First-principles data

ZrNi2P2 (P-3m1, no. 164); r²SCAN; volume of the conventional unit cell (Z = 1) 71.52 Å³
HgMo3Se6 (P-6m2, no. 187); r2SCAN+rVV10; unit-cell volume 213.5 Å³; number of atoms in the cell 10
BaSrICl3 (R3m); HSE; unit cell volume (hexagonal axes) 643.6 Å³; number of atoms in the cell 18
Hg2PCl (R3m); MACE-MPA-0 (machine-learned potential); unit cell volume (hexagonal axes, 12 atoms) 352.2 Å³
B2AsP (Pmc21, no. 26); MS1; volume of the unit cell (8 atoms) 101.3 Å³
LiScIrSb (F-43m, no. 216); GGA-PBEsol; volume of the unit cell (Z = 4) 259.3 Å³
C16H8F6O6S2 (P-1, no. 2); r2SCAN+rVV10; unit cell volume 413.8 Å³; number of formula units Z 1
LiCu2Zn2Ga (P-3m1, no. 164); r²SCAN; cell volume V (Z = 1) 76.68 Å³; volume per atom 12.78 Å³
SnCl2 (Pmc21); r2SCAN+rVV10; unit cell volume (6 atoms) 170.0 Å³; volume per atom 28.34 Å³
Al2TaNbO8 (P2, no. 3); MACE-MPA-0 (machine-learned potential); unit cell volume 124.9 Å³; number of formula units Z 1; volume per atom 10.41 Å³
bcc ruthenium; GGA-PBE; unit cell volume (2 atoms) 28.71 Å³
CuAg3Zn2Si2S8 (C2, no. 5); GGA-PBEsol; volume of the conventional unit cell 622.3 Å³; number of atoms in the cell 32
NbSe2Br2 (C2/m, no. 12); r2SCAN+D4; cell volume 524.6 Å³; number of formula units Z 4
K3AuC14 (P2, no. 3); GGA-PBEsol; unit cell volume (18 atoms) 346.5 Å³
PbVCSn (P3m1, no. 156); GGA-PBE; volume of the conventional unit cell 84.55 Å³; number of atoms in the cell 4; volume per atom 21.14 Å³
Ti4Mn3Rh (P4/mmm, no. 123); rSCAN; cell volume V 106.6 Å³; number of atoms in the cell 8; volume per atom 13.32 Å³
Mo2Al (P-3m1); EAM (force field); unit cell volume 50.17 Å³; number of formula units Z 1
RbKC2O2 (Cmcm, no. 63); GGA-PBEsol; unit cell volume 409.1 Å³; number of formula units Z 4
Nb2MoO8 (P1); r²SCAN; conventional cell volume (Z = 1) 154.9 Å³
LaCu5 (F-43m, no. 216); LDA+SOC; volume of the unit cell (24 atoms) 342.0 Å³; volume per atom 14.25 Å³
Sc2PtSn (Pmn21); r²SCAN; conventional cell volume 168.5 Å³; number of atoms in the cell 8; volume per atom 21.06 Å³
neodymium hexaboride (Pm-3m, no. 221); BLYP; volume of the conventional unit cell (Z = 1) 72.24 Å³
Sr3MnTiO7 (I4mm, no. 107); r²SCAN; unit cell volume 299.3 Å³; number of formula units Z 2
hexagonal boron nitride; rVV10; conventional cell volume (Z = 2) 36.29 Å³; volume per atom 9.073 Å³
Mg3HgSe2Te2 (P3m1, no. 156); HSE; unit cell volume 242.9 Å³; number of formula units Z 1
Nb4VN5 (P63/mmc, no. 194); r²SCAN; cell volume (Z = 2) 211.0 Å³; volume per atom 10.55 Å³
Cs5AuBr4 (I4/mmm, no. 139); GGA-PBEsol; conventional cell volume (Z = 2) 925.6 Å³
vanadium(II) chloride (Fd-3m, no. 227); r2SCAN+U; cell volume V (Z = 16) 1080 Å³
Ca2PtAuP2 (Amm2); r2SCAN-L; cell volume 245.8 Å³; number of atoms in the cell 12
CsTaOBr2Cl2 (C2); SevenNet-0 (machine-learned potential); volume of the unit cell 432.3 Å³; number of formula units Z 2
MgFeGe2O6 (C2/c, no. 15); r2SCAN+U; volume of the unit cell 448.0 Å³; number of formula units Z 4
indium(III) bromide (P21/c, no. 14); r2SCAN+rVV10; volume of the conventional unit cell (Z = 4) 536.8 Å³